Computed values

r²SCAN gives Cu3STe2 (Cmcm, #63) a unscreened plasma energy of free electrons of 3.05 eV, a least unscreened plasma energy over polarisations of 1.68 eV, a lowest plasmon of 16.59 eV, a sunlight absorbed by an opaque piece of 59 % and a width of hyperbolic range of 0.46 eV. r²SCAN gives AuLa5Sn3 (P63/mcm, #193) a site moments (Sn) of -0.06 μB. r2SCAN+rVV10 predicts that the 2D heterostructure ZrSSe/SnSe2 has a binding energy of 13.30 meV/Å², a spacing of 3.466 Å and an interface dipole of 0.07 eV. PET-OMat-S (machine-learned potential) gives Al2LaNi5 (I4/mmm, #139) an elastic constant C44 of 35.75 GPa, a Poisson's ratio (Hill average) of 0.351, a longitudinal speed of sound in a polycrystal of 4.809 km/s, a transverse speed of sound in a polycrystal of 2.305 km/s and an elastic Debye temperature of 321.3 K. r2SCAN+rVV10 predicts that C8H7CuF3N4O4S (Cc, #9) has a nearest neighbours (O–H) of 0.97 Å, a nearest neighbours (C–H) of 1.08 Å, a nearest neighbours (C–N) of 1.30 Å, a nearest neighbours (C–F) of 1.33 Å, a nearest neighbours (C–C) of 1.38 Å and a nearest neighbours (O–S) of 1.45 Å. r2SCAN with HSE06 band edges gives Vac(O) in devitrite (Ca3Na2O16Si6) (2i site at (0.28, 1.0, 0.98), under the growth conditions most favorable for the defect) (remark: further charges may be stable) a formation energy with Fermi level in mid gap of 0.99 eV. r2SCAN with HSE06's shift gives amorphous zirconium lead oxide (Pb/(Zr+Pb) = 0.3) (remark: a learned potential made the glass) a calculated Tauc gap of 3.659 eV and a refractive index at 633 nm of 2.264. r2SCAN with HSE06 band edges gives Mg vacancy in Mg2ZnSe2S (Cmc21) a unpaired electrons (charge +2) of 0.00, a unpaired electrons (charge -1) of 1 and a unpaired electrons (charge -2) of 0.00.